AcFeTcO6 (#149) by r2SCAN+U => V/N 13.8 Å³ per atom
ZnPo (F-43m) by DFT-HSE06 (remark: without LO-TO splitting) => highest phonon wavenumber at q = 0 (without LO–TO splitting) 155 cm-1
RbNa2SbO4 (I-42m), +2% biaxial strain in the (001) plane by DFT-PBEsol => lowest optical phonon frequency at Γ (imaginary shown as negative) 96.92 cm-1, ε_∞ (isotropic average) 2.912, direction-averaged n(0) 1.706, signed birefringence (n_ε − n_ω) 0.019
InSbS4 (#10), -1.5% strain applied along the [010] axis by MACE-MPA-0+D3(BJ) (machine-learned potential) (remark: doubtful: it relaxed to a cell whose proportions differ from the given one's by over 8%) => lowest optical phonon frequency at Γ (imaginary shown as negative) 74.69 cm-1
Hf2Se3S3 (#6) by r2SCAN+rVV10 => energy per unit area required to peel a layer from the bulk 19.3 meV Å⁻², layer exfoliation energy (ΔE_exf) 47 meV/atom, exfoliation energy from a more stable stacking 19.6 meV Å⁻²
SrRhGe2 (#63) by DFT-r2SCAN => magnetic moment 0.00 μ_B/atom
Ba2Au3Ga (#25) by DFT-r2SCAN => interband imaginary permittivity ε″ at 0.5 eV 64, interband imaginary permittivity ε″ at 0.75 eV 37, interband imaginary permittivity ε″ at 1 eV 24, interband imaginary permittivity ε″ at 1.25 eV 23, interband imaginary permittivity ε″ at 1.5 eV 17, interband imaginary permittivity ε″ at 2 eV 8.8
Cu3Be (#123), (0 0 1) slab by DFT-r2SCAN => surface energy per unit area 1.79 J/m2
Li2MgNi3H9 (#164), (0001) biaxial strain, ε = +3% by WC => D(E) averaged from about 0.4 eV below to about 0.4 eV above E_F 0.141 states/eV per atom
Li3Bi2NpSe6 (#12) by DFT-r2SCAN => E above hull 4 meV/atom, cohesion energy 3.53 eV atom⁻¹, crystallographic density D_x 6.49 g/cm3, formation energy with SOC -1.062 eV atom⁻¹
TiTa2Se4S2 (#156) by r2SCAN+rVV10 => product of resistivity and electron mean free path along the least favourable axis 161 ×10⁻¹⁶ Ω m², spin polarization P of the electric current 12 %
La2Pd3AgAs4 (#115) by DFT-r2SCAN => reflectance trough wavelength 740 nm, reflectance at the dip 42 %
Pt2Mo-type MoNi2 (#71), (0 0 1) slab, outermost layer Ni, subsurface Mo by DFT-r2SCAN => isotropic surface stress f (tensile positive) 2.1 N/m
ilmenite-type manganese metastannate (#148) by r2SCAN+U => E above hull 1 meV/atom, crystallographic density D_x 6.08 g/cm3, formation energy with SOC -1.976 eV atom⁻¹
MoCuAl4 (#139), neutral Mo vacancy, 24 atoms per supercell by DFT-HSE06 => D(E) averaged from about 0.4 eV below to about 0.4 eV above E_F 0.280 states/eV per atom
Gd3GaO6(110) (Cmc2_1)/ZrO2(100) (P4_2/nmc) junction by r2SCAN+rVV10 with HSE06 band edges (remark: 4f levels left out) => band offset VBM(Gd3GaO6) − VBM(ZrO2) 0.78 eV, band offset CBM(Gd3GaO6) − CBM(ZrO2) 0.41 eV
LaYSc2 (#38) by DFT-r2SCAN => La 5d orbital occupancy per atom 2.7, centroid of the occupied La 5d PDOS (E_F = 0) -1.03 eV, La 4f orbital occupancy per atom 0.1, centroid of the occupied La 4f PDOS (E_F = 0) -0.49 eV, Y 4d orbital occupancy per atom 2.1, centroid of the occupied Y 4d PDOS (E_F = 0) -0.87 eV
NaAg2AlF6 (#148) by DFT-HSE06 => calculated E_gap 4.46 eV
V2O(PO4)2 (#62) by r2SCAN+U => magnetization 0.14 T
AgGaAl6 (P4/mmm) by DFT-r2SCAN => main component V_zz of the EFG tensor at Ag -1.42 ×10²¹ V/m², asymmetry parameter η of the Ag EFG tensor 0.00, main component V_zz of the EFG tensor at Ga -2.42 ×10²¹ V/m², asymmetry parameter η of the Ga EFG tensor 0.00, Ga quadrupolar coupling constant C_Q (absolute value) 9.99 MHz, highest Ga NQR frequency 5.00 MHz
CsRb2CdH5 (#140), Li-for-Cd substitution, equilibrated with the crystal's decomposition phases by r2SCAN with HSE06 band edges (remark: further charges may be stable) => defect formation energy at mid-gap 0.95 eV
Cd4PbS3Te2 (Cm) by MACE-MPA-0 (machine-learned potential) => V/N 31.6 Å³ per atom
Ni2Si(001) (Pnma) deposited on Ag3Sn(001) (Pmmn) by r2SCAN+rVV10 => interfacial work of separation 2.53 J/m2, shortest interatomic distance across the interface 2.57 angstrom, work function of Ni2Si minus that of Ag3Sn 0.311 eV
ZnGaAs3 (Pnn2) by DFT-r2SCAN => V/N 23.2 Å³ per atom
TaFeSb (#186), in the unit cell of ZrFeSb by DFT-PBEsol => average nearest-neighbor distance 2.533 angstrom, average Ta-site bond length (14 nearest neighbors) 3.082 angstrom
InAl4P3Sb2 (#8), Ge-for-Sb substitution (site 2 of 2), 1-in-6 replacement by DFT-r2SCAN => length of lattice vector a 13.54 angstrom, b lattice parameter 4.050 angstrom, c-axis lattice parameter 10.11 angstrom, mean distance between the dopant and its 4 nearest neighbours 2.503 angstrom, relative change in volume per atom -1.517 %
Zn5Te4S (#44), Al-for-Zn substitution, crystallographic site 4d, (x, y, z) = (0, 0.41, 0.05) by r2SCAN+rVV10 with HSE06 band edges => (-/+) transition level above the valence band 1.66 eV, (-/+) transition level below the conduction band 0.31 eV
Cs2InScS4 (#164) by DFT-PBEsol => formation energy -1.34 eV atom⁻¹
Nb3WSeTe7 (#8), neutral Te vacancy (site 3 of 7), 36-atom supercell, referenced to the pure elements by r2SCAN+rVV10 => formation energy E_f 2.68 eV
LiY2CrO6 (#14) by r2SCAN+U => Curie temperature 32 K, molecular-field ordering temperature 42 K, Curie–Weiss θ 42 K, magnon energy bandwidth 35 meV, magnon stiffness 94 meV Å², exchange stiffness constant A_ex 0.35 pJ/m
C(100) (Fd-3m) deposited on AlInN2(100) (Pmc2_1) [wurtzite (11-20)] by r2SCAN+rVV10 => interfacial work of separation 4.39 J/m2, shortest interatomic distance across the interface 1.30 angstrom
hafnium digermanide (HfGe2) (#180), (0001) slab, film 7.0 angstroms in thickness by DFT-HSE06 (remark: doubtful: it includes the strain energy of another functional's geometry) => surface energy per unit area 1.74 J/m2